MACE-MPA-0 (machine-learned potential) run on EuSe2 (Immm) finished: lowest zone-center optical phonon frequency (negative if imaginary) = -28.03 cm-1
r2SCAN run on KTaO3 (Pm-3m) finished: lowest zone-center optical phonon frequency (negative if imaginary) = -26.57 cm-1
r2SCAN run on BaLaNi2P2 (P-3m1) finished: lowest zone-center optical phonon frequency (negative if imaginary) = 74.30 cm-1
r2SCAN run on BaCaNi2Ru2Ge4 (C222) finished: lowest zone-center optical phonon frequency (negative if imaginary) = 97.37 cm-1
PBEsol run on Sr5MgO6 (C2/m), +2% isotropic strain within the (100) plane finished: lowest zone-center optical phonon frequency (negative if imaginary) = -107.7 cm-1, one-third of the trace of the high-frequency dielectric tensor = 3.886, directionally averaged long-wavelength refractive index = 1.971
HSE06+D3 run on S (Cmcm), at 2 GPa finished: lowest zone-center optical phonon frequency (negative if imaginary) = -54.40 cm-1
r2SCAN run on Hg4MgSe4Te (Imm2) finished: lowest zone-center optical phonon frequency (negative if imaginary) = 13.22 cm-1
r2SCAN run on PtNi2Ga3 (P4/mmm) finished: lowest zone-center optical phonon frequency (negative if imaginary) = 44.00 cm-1
MACE-MPA-0 (machine-learned potential) run on Fe6Co2PdNi (P4mm) finished: lowest zone-center optical phonon frequency (negative if imaginary) = 75.46 cm-1
HSE06 run on B19 MoRh (Pmma), applied [100]–[001] shear of +4.5% finished: lowest zone-center optical phonon frequency (negative if imaginary) = 128.1 cm-1
LDA run on NbRh2Al3 (P4/mmm) finished: lowest zone-center optical phonon frequency (negative if imaginary) = 116.5 cm-1
PET-MAD-S 1.6 (machine-learned potential) run on ordered Sn0.375Ge0.625 (P-4m2), +1.5% biaxial strain in (110), no Poisson relaxation finished: lowest zone-center optical phonon frequency (negative if imaginary) = 50.43 cm-1